DFT results

Formula & Space group & Theory & Result \\
\hline
MgPtIn & F-43m & HSE & cell volume (12 atoms) 253.7 Å³ \\
As2LiO7Sc & C2, No. 5 & r²SCAN & volume of the conventional unit cell (22 atoms) 273.9 Å³; volume per atom 12.45 Å³ \\
Co3Mo3Ta2 & Amm2, No. 38 & PET-OMat-S (machine-learned potential) & unit cell volume (16 atoms) 232.5 Å³ \\
AlPd8Sn2 & Immm, No. 71 & r²SCAN & unit cell volume (Z = 2) 357.1 Å³ \\